DFT results

Compound; Symmetry; Theory; Result
CdCu2GeS4; I-42m; r2SCAN; "zz component of the Cu electric-field-gradient tensor in its principal axis system -0.50 ×10²¹ V/m²; η_Q(Cu) 0.00; abs(C_Q) for Cu 2.66 MHz; frequency of the uppermost Cu NQR line 1.33 MHz; zz component of the Cd electric-field-gradient tensor in its principal axis system 5.63 ×10²¹ V/m²; η_Q(Cd) 0.00"
Pnma Ni2Si(001) on P21/c As2Se3(010); -; r²SCAN+rVV10; "shortest distance across the interface 2.27 Å; potential step due to the interface dipole -0.02 eV"